DFT results

[DFT-PBE] Zn3PSb (Pmm2): conventional cell volume (5 atoms) = 109.7 Å³
[DFT-PBE] PbVO2Se (P4/mmm): unit cell volume (Z = 1) = 80.91 Å³
[DFT-r2SCAN] WS2 (Pnma): volume of the conventional unit cell (12 atoms) = 232.4 Å³
[DFT-r2SCAN] La4Ni3O12 (R-3): volume of the conventional unit cell (hexagonal axes) = 658.4 Å³, number of formula units Z = 3
[DFT (LDA)] Sr2Rh (Fm-3m): unit cell volume (Z = 4) = 354.3 Å³
[r²SCAN+rVV10] NaSc3O5 (C2/m): conventional cell volume (36 atoms) = 456.8 Å³, volume per atom = 12.69 Å³
[DFT-r2SCAN] Ti2Ag (I4/mmm): unit cell volume = 102.5 Å³, number of atoms in the cell = 6
[DFT (LDA)] MgSnPSb (I212121): unit cell volume = 450.6 Å³, number of formula units Z = 4
[DFT (LDA)] K2LiAs (R3m): cell volume (hexagonal axes, Z = 3) = 322.1 Å³
[PET-OMAD-S (machine-learned potential)] NiAs-type TiTe: unit cell volume (4 atoms) = 81.93 Å³, volume per atom = 20.48 Å³
[HSE06+D3] MgTe2O5 (Pbcn): volume of the unit cell (Z = 4) = 449.0 Å³
[DFT-PBE] LaIr (Fm-3m): volume of the conventional unit cell = 207.6 Å³, number of atoms in the cell = 8